compound; symmetry; theory; result
ScHfV2O6; P1; HSE06; max abs(m) in V atomic spheres 2.13 μB
TiAuF6; #12; HSE06; max abs(m) in Au atomic spheres 0.64 μB
VAl4O7; #63; HSE06; max abs(m) in V atomic spheres 2.27 μB
CrPdF6; #148; HSE06; "max abs(m) in Cr atomic spheres 2.35 μB; max abs(m) in Pd atomic spheres 0.63 μB"
Cu2Rb2Cl5; #46; HSE06; max abs(m) in Cu atomic spheres 0.46 μB
Mn6O5F7; #1; HSE06; max abs(m) in Mn atomic spheres 4.11 μB
Ni2Ba3O6; #139; HSE06; "max abs(m) in Ni atomic spheres 1.22 μB; max abs(m) in O atomic spheres 0.17 μB"
U2NiO6; #150; HSE06; "max abs(m) in Ni atomic spheres 1.71 μB; max abs(m) in U atomic spheres 0.92 μB"
TlCeS2O8; #166; HSE06; max abs(m) in Ce atomic spheres 0.96 μB
C12H24Ca2N6NiO24; #2; HSE06; max abs(m) in Ni atomic spheres 1.71 μB
WO5P; #70; HSE06; max abs(m) in W atomic spheres 0.42 μB
AlPdAg2F6; #2; HSE06; max abs(m) in Pd atomic spheres 0.81 μB
CaFe2NpO6; P1; HSE06; "max abs(m) in Fe atomic spheres 3.94 μB; max abs(m) in Np atomic spheres 1.73 μB; max abs(m) in O atomic spheres 0.14 μB"
Mn2CuRbCl7; #119; HSE06; "max abs(m) in Mn atomic spheres 4.45 μB; max abs(m) in Cu atomic spheres 0.70 μB"
FeCeBa2O6; #225; HSE06; max abs(m) in Fe atomic spheres 3.67 μB
weberite-type CrMgAg2F7; -; HSE06; max abs(m) in Cr atomic spheres 2.43 μB